Compound & Space group & Case & Theory & Remark & Surface energy σ [J m⁻²] \\
\hline
NbOCl3 & Cc & (010) surface, another cut & r2SCAN+rVV10 & - & 0.21 \\
ZrTi (10$\bar{1}$0) & P$\bar{3}$m1, #164 & 5.3 Å thick film & PBE & doubtful: it includes the strain energy of another functional's geometry & 1.70 \\
TiW$_4$ (001) & C2/m, #12 & 8.2 Å thick film & EAM (force field) & - & 2.92 \\
Fe$_2$As (001) & P4/nmm, #129 & 17.3 Å thick film & PBEsol & - & 1.06 \\
ZrTiO$_4$ (100) & Pmma, #51 & 5.8 Å thick film & r2SCAN+rVV10 & - & 1.07 \\
covellite CuS (11$\bar{2}$0) & P6$_3$/mmc, #194 & - & r2SCAN & - & 0.48 \\
CsC$_2$ (0001) & P6$_3$/mmc, #194 & - & r2SCAN+rVV10 & - & 0.10 \\
Co$_2$Ni$_3$ (001) & Immm, #71 & 18.4 Å thick film & MEAM (force field) & - & 2.04 \\
HfTiGe$_2$Si$_2$ (110) & F222, #22 & 4.3 Å thick film & r2SCAN & - & 1.28 \\
LaNi$_2$Ge$_2$ (001) & I4/mmm, #139 & ISPIN = 1 & r2SCAN & - & 1.30 \\
LaLuSe$_3$ (011) & Cmcm, #63 & - & r2SCAN+rVV10 & - & 0.71 \\
GeSiO4 & Pmn21 & (100) surface, 5.6 Å film & SevenNet-l3i5 (machine-learned potential) & - & 0.72 \\
SrInSiH (0001) & P$\bar{3}$m1, #164 & - & r2SCAN+rVV10 & - & 0.65 \\
rock-salt ZnO & Fm-3m & (001) surface, 4.3 Å film & PBE+D3(BJ) & - & 0.95 \\
CoAl$_3$O$_6$ (10$\bar{1}$) & P2, #3 & ISPIN = 1 & r2SCAN & may be polar & 2.61 \\
LaPd3Ga2 & P6/mmm & (20-21) surface & r2SCAN & - & 1.21 \\
Sr$_3$Pd$_2$As$_2$ (010) & Immm, #71 & - & r2SCAN & - & 0.45 \\
MoAlB & Cmcm & (130) surface & PBE & - & 0.62 \\
NbP (110) & I4$_1$md, #109 & 5.9 Å thick film & MACE-MPA-0+D3(BJ) (machine-learned potential) & - & 2.67 \\
VPt & P4/mmm & (102) surface & PBE & - & 2.59 \\
AlCu (110) & P4/mmm, #123 & 4.0 Å thick film & PBEsol & - & 1.40 \\
C15 NaPt2 & Fd-3m & (111) surface, another cut & PBE & - & 1.12 \\
Lu2Si2O7 & C2/m & (110) surface, 15.9 Å film & MACE-MPA-0 (machine-learned potential) & - & 1.05 \\
Al2CS & R3m & (11-20) surface, 8.5 Å film & PET-MAD-S 1.6 (machine-learned potential) & - & 1.13 \\